CsCl-type CoAl, +2.25% biaxial strain in (111), no Poisson relaxation; BLYP; DOS within ~0.2 eV of EF 0.526 states/eV per atom; average electron speed at the Fermi level 2.843 10⁵ m/s; unscreened plasma energy averaged over polarisation directions 3.881 eV; unscreened plasma energy in the basal plane 3.880 eV; bare c-axis plasma frequency ωp,c 3.885 eV; ρ0λ averaged over transport directions 17.08 10⁻¹⁶ Ω m²
Ti2Cd [I4/mmm], using the Ti2Pd cell parameters; DFT-PBE; DOS within ~0.2 eV of EF 0.950 states/eV per atom; average electron speed at the Fermi level 2.836 10⁵ m/s